Computed values

Sr3GeO5 (I4cm, no. 108) by derived from HSE06, and from the study of self-trapping (r2SCAN, with the carrier's self-interaction removed), with any spin-orbit correction -> calculated self-trapped electron level above the VBM (any SOC correction included in the gap) 1.79 eV